{"formula": "K2Li2TiSe4", "sg": "C2/m", "xc": "DFT-PBEsol", "bulk modulus [GPa]": 34}
{"formula": "HgCd2SeS2", "sg": "Cmc21", "xc": "r2SCAN+rVV10", "bulk modulus [GPa]": 59}
{"formula": "Ta4CoCu", "sg": "P4/mcc", "xc": "DFT (r2SCAN)", "bulk modulus [GPa]": 219}
{"formula": "ErUC2", "sg": "R-3m", "xc": "DFT (r2SCAN)", "bulk modulus [GPa]": 149}
{"formula": "Fe3Rh4Si", "sg": "R-3m", "xc": "DFT (r2SCAN)", "bulk modulus [GPa]": 215}
{"formula": "Zr2SnC MAX phase", "sg": "P63/mmc", "xc": "DFT (LDA)", "bulk modulus [GPa]": 147}
{"formula": "Mn2Pd4InSb", "sg": "P4/mmm", "xc": "DFT (r2SCAN)", "bulk modulus [GPa]": 135}
{"formula": "Ag3AsSe4", "sg": "P-43m", "xc": "DFT-PBEsol", "bulk modulus [GPa]": 58}